r²SCAN run on PrVO4 [I41/amd] finished: Fröhlich binding energy for holes = 382 meV, electron Fröhlich polaron binding energy = 162 meV
r²SCAN run on SrSi6N8 [Imm2] finished: Fröhlich binding energy for holes = 200 meV, electron Fröhlich polaron binding energy = 201 meV